Calculated properties

r²SCAN gives Pt3W [Pmmn, #59] a unit cell volume (Z = 2) of 121.8 Å³.
LDA predicts that Si4C3Ge [P-43m, #215] has a unit cell volume (Z = 1) of 99.31 Å³.